Formula & Space group & Method & Unit cell volume (hexagonal axes) [Å³] & Number of atoms in the cell \\
\hline
AlYSc2O6 & R32 & SevenNet-l3i5+D3(BJ) (machine-learned potential) & 358.2 & 30 \\